With r2SCAN, we obtain for Ta4N5 (I4/m) an isochoric heat capacity CV at T = 50 K of 36.0 J/(mol K), an isochoric heat capacity CV at T = 100 K of 77.4 J/(mol K), an isochoric heat capacity CV at T = 200 K of 131.4 J/(mol K), an isochoric heat capacity CV at T = 298 K of 167.4 J/(mol K), an isochoric heat capacity CV at T = 600 K of 206.1 J/(mol K) and an isochoric heat capacity CV at T = 1000 K of 217.8 J/(mol K). With r2SCAN, we obtain for RhYF6 (R-3) an isochoric heat capacity CV at T = 50 K of 36.8 J/(mol K), an isochoric heat capacity CV at T = 100 K of 84.0 J/(mol K), an isochoric heat capacity CV at T = 200 K of 140.0 J/(mol K), an isochoric heat capacity CV at T = 298 K of 165.6 J/(mol K), an isochoric heat capacity CV at T = 600 K of 189.6 J/(mol K) and an isochoric heat capacity CV at T = 1000 K of 196.0 J/(mol K). Calculations on La2BaS4 (Pnma) with r²SCAN+rVV10 yield an isochoric heat capacity CV at T = 50 K of 55.3 J/(mol K), an isochoric heat capacity CV at T = 100 K of 113.4 J/(mol K), an isochoric heat capacity CV at T = 200 K of 154.0 J/(mol K), an isochoric heat capacity CV at T = 298 K of 164.5 J/(mol K), an isochoric heat capacity CV at T = 600 K of 172.2 J/(mol K) and an isochoric heat capacity CV at T = 1000 K of 173.6 J/(mol K). With r²SCAN+rVV10, we obtain for K2S (Fm-3m) an isochoric heat capacity CV at T = 50 K of 29.1 J/(mol K), an isochoric heat capacity CV at T = 100 K of 55.5 J/(mol K), an isochoric heat capacity CV at T = 200 K of 69.0 J/(mol K), an isochoric heat capacity CV at T = 298 K of 72.0 J/(mol K), an isochoric heat capacity CV at T = 600 K of 74.1 J/(mol K) and an isochoric heat capacity CV at T = 1000 K of 74.7 J/(mol K). Measurements on it find a heat capacity of 74.7 J/(mol K) (298 K). Calculations on PbLi4O4 (Cmcm) with r2SCAN yield an isochoric heat capacity CV at T = 50 K of 19.8 J/(mol K), an isochoric heat capacity CV at T = 100 K of 52.2 J/(mol K), an isochoric heat capacity CV at T = 200 K of 124.2 J/(mol K), an isochoric heat capacity CV at T = 298 K of 166.5 J/(mol K), an isochoric heat capacity CV at T = 600 K of 207.0 J/(mol K) and an isochoric heat capacity CV at T = 1000 K of 217.8 J/(mol K). Calculations on Al2SrSb2O7 (R32) with r2SCAN yield an isochoric heat capacity CV at T = 50 K of 52 J/(mol K), an isochoric heat capacity CV at T = 100 K of 106 J/(mol K), an isochoric heat capacity CV at T = 200 K of 176 J/(mol K), an isochoric heat capacity CV at T = 298 K of 220 J/(mol K), an isochoric heat capacity CV at T = 600 K of 272 J/(mol K) and an isochoric heat capacity CV at T = 1000 K of 289 J/(mol K). Calculations on IrPtAgO6 (P-31c) with r2SCAN yield an isochoric heat capacity CV at T = 50 K of 32.4 J/(mol K), an isochoric heat capacity CV at T = 100 K of 72.0 J/(mol K), an isochoric heat capacity CV at T = 200 K of 133.2 J/(mol K), an isochoric heat capacity CV at T = 298 K of 170.1 J/(mol K), an isochoric heat capacity CV at T = 600 K of 207.9 J/(mol K) and an isochoric heat capacity CV at T = 1000 K of 217.8 J/(mol K). Calculations on InAg2Mg (Fm-3m) with r2SCAN yield an isochoric heat capacity CV at T = 50 K of 48.4 J/(mol K), an isochoric heat capacity CV at T = 100 K of 77.6 J/(mol K), an isochoric heat capacity CV at T = 200 K of 92.8 J/(mol K), an isochoric heat capacity CV at T = 298 K of 96.4 J/(mol K), an isochoric heat capacity CV at T = 600 K of 98.8 J/(mol K) and an isochoric heat capacity CV at T = 1000 K of 99.6 J/(mol K). With r²SCAN+rVV10, we obtain for CsAs4O6I (P6/mmm) an isochoric heat capacity CV at T = 50 K of 77 J/(mol K), an isochoric heat capacity CV at T = 100 K of 137 J/(mol K), an isochoric heat capacity CV at T = 200 K of 202 J/(mol K), an isochoric heat capacity CV at T = 298 K of 239 J/(mol K), an isochoric heat capacity CV at T = 600 K of 280 J/(mol K) and an isochoric heat capacity CV at T = 1000 K of 292 J/(mol K). Calculations on MnZn4Se4S (Imm2) with r2SCAN yield an isochoric heat capacity CV at T = 50 K of 78 J/(mol K), an isochoric heat capacity CV at T = 100 K of 159 J/(mol K), an isochoric heat capacity CV at T = 200 K of 219 J/(mol K), an isochoric heat capacity CV at T = 298 K of 235 J/(mol K), an isochoric heat capacity CV at T = 600 K of 246 J/(mol K) and an isochoric heat capacity CV at T = 1000 K of 248 J/(mol K). Calculations on Li4CaB2O6 (Pnnm) with r2SCAN yield an isochoric heat capacity CV at T = 50 K of 18 J/(mol K), an isochoric heat capacity CV at T = 100 K of 69 J/(mol K), an isochoric heat capacity CV at T = 200 K of 157 J/(mol K), an isochoric heat capacity CV at T = 298 K of 211 J/(mol K), an isochoric heat capacity CV at T = 600 K of 280 J/(mol K) and an isochoric heat capacity CV at T = 1000 K of 306 J/(mol K). With r²SCAN+rVV10, we obtain for (C6H8N4)I2 (C2/m) an isochoric heat capacity CV at T = 50 K of 74 J/(mol K), an isochoric heat capacity CV at T = 100 K of 108 J/(mol K), an isochoric heat capacity CV at T = 200 K of 152 J/(mol K), an isochoric heat capacity CV at T = 298 K of 200 J/(mol K), an isochoric heat capacity CV at T = 600 K of 318 J/(mol K) and an isochoric heat capacity CV at T = 1000 K of 394 J/(mol K). Calculations on Y3ScO6 (R-3) with r2SCAN yield an isochoric heat capacity CV at T = 50 K of 20 J/(mol K), an isochoric heat capacity CV at T = 100 K of 73 J/(mol K), an isochoric heat capacity CV at T = 200 K of 158 J/(mol K), an isochoric heat capacity CV at T = 298 K of 198 J/(mol K), an isochoric heat capacity CV at T = 600 K of 234 J/(mol K) and an isochoric heat capacity CV at T = 1000 K of 244 J/(mol K). Calculations on Hf (P63/mmc) with r2SCAN yield an isochoric heat capacity CV at T = 50 K of 13.7 J/(mol K), an isochoric heat capacity CV at T = 100 K of 21.2 J/(mol K), an isochoric heat capacity CV at T = 200 K of 23.9 J/(mol K), an isochoric heat capacity CV at T = 298 K of 24.5 J/(mol K), an isochoric heat capacity CV at T = 600 K of 24.8 J/(mol K) and an isochoric heat capacity CV at T = 1000 K of 24.9 J/(mol K). In experiments on Hf (hcp, P63/mmc), the heat capacity is 25.7 J/(mol K) (298 K, commercially pure, 0.2-3% Zr). Calculations on ZnKB3O6 (P-1) with r2SCAN yield an isochoric heat capacity CV at T = 50 K of 33 J/(mol K), an isochoric heat capacity CV at T = 100 K of 75 J/(mol K), an isochoric heat capacity CV at T = 200 K of 125 J/(mol K), an isochoric heat capacity CV at T = 298 K of 163 J/(mol K), an isochoric heat capacity CV at T = 600 K of 226 J/(mol K) and an isochoric heat capacity CV at T = 1000 K of 253 J/(mol K). With r²SCAN+rVV10, we obtain for BaGa2GeSe6 (P1) an isochoric heat capacity CV at T = 50 K of 101 J/(mol K), an isochoric heat capacity CV at T = 100 K of 171 J/(mol K), an isochoric heat capacity CV at T = 200 K of 222 J/(mol K), an isochoric heat capacity CV at T = 298 K of 236 J/(mol K), an isochoric heat capacity CV at T = 600 K of 246 J/(mol K) and an isochoric heat capacity CV at T = 1000 K of 248 J/(mol K). With r2SCAN, we obtain for ceria (CeO2) (Fm-3m) an isochoric heat capacity CV at T = 50 K of 9.0 J/(mol K), an isochoric heat capacity CV at T = 100 K of 27.0 J/(mol K), an isochoric heat capacity CV at T = 200 K of 51.3 J/(mol K), an isochoric heat capacity CV at T = 298 K of 61.8 J/(mol K), an isochoric heat capacity CV at T = 600 K of 71.1 J/(mol K) and an isochoric heat capacity CV at T = 1000 K of 73.5 J/(mol K). In experiments on it, the heat capacity is 61.63 J/(mol K). Calculations on Cd(CH4N2S)2(SCN)2·2H2O (P-1) with r²SCAN+rVV10 yield an isochoric heat capacity CV at T = 50 K of 102 J/(mol K), an isochoric heat capacity CV at T = 100 K of 197 J/(mol K), an isochoric heat capacity CV at T = 200 K of 304 J/(mol K), an isochoric heat capacity CV at T = 298 K of 380 J/(mol K), an isochoric heat capacity CV at T = 600 K of 505 J/(mol K) and an isochoric heat capacity CV at T = 1000 K of 583 J/(mol K). With r2SCAN, we obtain for Be2Gd2GeO7 (P-42_1m) an isochoric heat capacity CV at T = 50 K of 29 J/(mol K), an isochoric heat capacity CV at T = 100 K of 79 J/(mol K), an isochoric heat capacity CV at T = 200 K of 157 J/(mol K), an isochoric heat capacity CV at T = 298 K of 206 J/(mol K), an isochoric heat capacity CV at T = 600 K of 268 J/(mol K) and an isochoric heat capacity CV at T = 1000 K of 287 J/(mol K). Calculations on Eu2CN2Cl2 (C2/m) with r2SCAN yield an isochoric heat capacity CV at T = 50 K of 46.9 J/(mol K), an isochoric heat capacity CV at T = 100 K of 93.1 J/(mol K), an isochoric heat capacity CV at T = 200 K of 128.1 J/(mol K), an isochoric heat capacity CV at T = 298 K of 142.1 J/(mol K), an isochoric heat capacity CV at T = 600 K of 158.2 J/(mol K) and an isochoric heat capacity CV at T = 1000 K of 166.6 J/(mol K). Calculations on TiGd2O5 (P2_1/c) with r2SCAN yield an isochoric heat capacity CV at T = 50 K of 28.8 J/(mol K), an isochoric heat capacity CV at T = 100 K of 72.8 J/(mol K), an isochoric heat capacity CV at T = 200 K of 128.8 J/(mol K), an isochoric heat capacity CV at T = 298 K of 156.8 J/(mol K), an isochoric heat capacity CV at T = 600 K of 185.6 J/(mol K) and an isochoric heat capacity CV at T = 1000 K of 194.4 J/(mol K). With r2SCAN, we obtain for banalsite (Al4BaNa2Si4O16) (Iba2) an isochoric heat capacity CV at T = 50 K of 65 J/(mol K), an isochoric heat capacity CV at T = 100 K of 178 J/(mol K), an isochoric heat capacity CV at T = 200 K of 340 J/(mol K), an isochoric heat capacity CV at T = 298 K of 443 J/(mol K), an isochoric heat capacity CV at T = 600 K of 586 J/(mol K) and an isochoric heat capacity CV at T = 1000 K of 637 J/(mol K). Calculations on Ag3NbTe2S2 (Cmm2) with r²SCAN+rVV10 yield an isochoric heat capacity CV at T = 50 K of 80.0 J/(mol K), an isochoric heat capacity CV at T = 100 K of 134.4 J/(mol K), an isochoric heat capacity CV at T = 200 K of 175.2 J/(mol K), an isochoric heat capacity CV at T = 298 K of 187.2 J/(mol K), an isochoric heat capacity CV at T = 600 K of 196.0 J/(mol K) and an isochoric heat capacity CV at T = 1000 K of 198.4 J/(mol K). Calculations on Ag3Er2CsTe5 (Cmcm) with r²SCAN+rVV10 yield an isochoric heat capacity CV at T = 50 K of 164 J/(mol K), an isochoric heat capacity CV at T = 100 K of 235 J/(mol K), an isochoric heat capacity CV at T = 200 K of 264 J/(mol K), an isochoric heat capacity CV at T = 298 K of 270 J/(mol K), an isochoric heat capacity CV at T = 600 K of 273 J/(mol K) and an isochoric heat capacity CV at T = 1000 K of 274 J/(mol K).